DFT results

WMo2Pt2 (space group I4mm), on the lattice of WMo2Co2 | DFT (r2SCAN) | mean nearest-neighbour (NN) spacing: 2.598 angstrom | mean bond length between the Pt site and its 14 nearest neighbours: 2.786 angstrom
FeRuO4 (space group I41md), on the lattice of FeSbO4 | DFT (PBEsol) (remark: doubtful) | mean nearest-neighbour (NN) spacing: 1.936 angstrom | mean bond length between the Ru site and its 6 nearest neighbours: 1.979 angstrom
V3Mo3RhGa (space group R3), 1 + 1 superlattice | DFT (r2SCAN) (remark: doubtful) | mean nearest-neighbour (NN) spacing: 2.479 angstrom
Pd2Fe3Co2 (space group Cm), on the lattice of Mn2Fe3Co2 | DFT (PBEsol) | mean nearest-neighbour (NN) spacing: 2.336 angstrom | mean bond length between the Pd site and its 8 nearest neighbours: 2.472 angstrom
GaIn4B2P7 (space group Imm2, no. 44), at the lattice parameters of In4GaB2As7 | DFT (r2SCAN) | mean nearest-neighbour (NN) spacing: 2.331 angstrom | average distance from the P site to its first coordination shell: 2.418 angstrom
AlNaS2 (space group R3m, no. 160), at the lattice parameters of AgAlS2 | hybrid DFT (HSE06) | mean nearest-neighbour (NN) spacing: 2.435 angstrom | mean bond length between the Na site and its 4 nearest neighbours: 2.646 angstrom
Al5InP4As2 (space group P3m1, no. 156), at the lattice parameters of InAl5P4Sb2 | DFT (r2SCAN) | mean nearest-neighbour (NN) spacing: 2.476 angstrom | mean bond length between the As site and its 4 nearest neighbours: 2.545 angstrom
NiCo4(0 0 1) surface (space group Immm, no. 71), 12.2 Å thick | DFT (PBEsol) | mean nearest-neighbour (NN) spacing: 2.389 angstrom | distance between the top and bottom atomic planes of the slab: 10.79 angstrom | shortest nearest-neighbor distance: 2.349 angstrom
Ga2AsSb (space group R-3m, no. 166), at the lattice parameters of Al2AsSb | DFT (PBEsol) | mean nearest-neighbour (NN) spacing: 2.685 angstrom | mean bond length between the Ga site and its 6 nearest neighbours: 2.747 angstrom
FeRu3Pt4 (space group I4/mmm) | DFT (PBEsol) (remark: not the ground state) | mean nearest-neighbour (NN) spacing: 2.683 angstrom | a-axis lattice constant: 5.366 angstrom | mean bond length at the Ru site for 12-fold coordination: 2.705 angstrom
nickel monoboride (space group Cmcm, no. 63), under +2.25% shear between [100] and [010] | DFT (r2SCAN) | mean nearest-neighbour (NN) spacing: 1.934 angstrom | minimum distance from B to its nearest neighbors: 1.783 angstrom | longest B–neighbour distance in the first coordination sphere: 1.783 angstrom
Ni3Sr2(1 0 0) surface (space group Immm, no. 71), 6.3 Å thick | DFT (r2SCAN) | mean nearest-neighbour (NN) spacing: 2.558 angstrom | distance between the top and bottom atomic planes of the slab: 4.952 angstrom | shortest nearest-neighbor distance: 2.190 angstrom
InGa3PBi3 (space group Pmm2), on the lattice of InGa3PSb3 | DFT (r2SCAN) | mean nearest-neighbour (NN) spacing: 2.590 angstrom | mean bond length between the Bi site and its 4 nearest neighbours: 2.700 angstrom
Ir3Si(1 0 1) surface (space group I4/mcm, no. 140), 4.4 Å thick | DFT (r2SCAN) | mean nearest-neighbour (NN) spacing: 2.397 angstrom | distance between the top and bottom atomic planes of the slab: 2.380 angstrom | shortest nearest-neighbor distance: 2.372 angstrom
antifluorite lithia, under +6.75% shear between [001] and [110] | DFT (r2SCAN) | mean nearest-neighbour (NN) spacing: 1.923 angstrom | minimum distance from O to its nearest neighbors: 1.923 angstrom | longest O–neighbour distance in the first coordination sphere: 2.043 angstrom
Tl2CaGeSe4 (space group I-42m, no. 121), at the lattice parameters of CaTl2SiSe4 | hybrid DFT (HSE06) | mean nearest-neighbour (NN) spacing: 2.672 angstrom | mean bond length between the Ge site and its 4 nearest neighbours: 2.378 angstrom
GdSr2O4(0 1 0) surface (space group Pbam, no. 55), 10.0 Å thick | DFT (PBEsol) | mean nearest-neighbour (NN) spacing: 2.275 angstrom | distance between the top and bottom atomic planes of the slab: 8.725 angstrom | shortest nearest-neighbor distance: 2.154 angstrom
MgCd3S2TeSe (space group Pm), on the lattice of MgZn3S2TeSe | DFT (r2SCAN) | mean nearest-neighbour (NN) spacing: 2.445 angstrom | mean bond length between the Cd site and its 4 nearest neighbours: 2.523 angstrom
AlGa4Ir (space group I4/mcm, no. 140), ε_biax = -3.6% in the (001) plane, all other strains zero | DFT (r2SCAN) | mean nearest-neighbour (NN) spacing: 2.531 angstrom | minimum distance from Ir to its nearest neighbors: 2.402 angstrom | longest Ir–neighbour distance in the first coordination sphere: 2.598 angstrom
WNb11 (space group Immm, no. 71), under uniaxial strain of +1.5% in the [010] direction, other dimensions fixed | DFT (r2SCAN) | mean nearest-neighbour (NN) spacing: 2.834 angstrom | minimum distance from W to its nearest neighbors: 2.826 angstrom | longest W–neighbour distance in the first coordination sphere: 2.828 angstrom
Ta2HfSe4 (space group C2/m, no. 12), at the lattice parameters of TiTa2Se4 | DFT (r2SCAN) | mean nearest-neighbour (NN) spacing: 2.606 angstrom | mean bond length between the Hf site and its 6 nearest neighbours: 2.664 angstrom
Cs2HOCl (space group P2_1/m, no. 11), at the lattice parameters of Rb2HOCl | DFT (r2SCAN) | mean nearest-neighbour (NN) spacing: 2.115 angstrom | average distance from the Cs site to its first coordination shell: 3.007 angstrom
Zn4AuPd3(1 1 0) surface (space group P4/mmm, no. 123), 4.1 Å thick | DFT (r2SCAN) | mean nearest-neighbour (NN) spacing: 2.615 angstrom | distance between the top and bottom atomic planes of the slab: 2.358 angstrom | shortest nearest-neighbor distance: 2.601 angstrom
antimony(V) selenide (space group C2/m, no. 12), at the lattice parameters of As2Se5 | rev-vdW-DF2 | mean nearest-neighbour (NN) spacing: 2.623 angstrom | mean bond length between the Sb site and its 3 nearest neighbours: 2.616 angstrom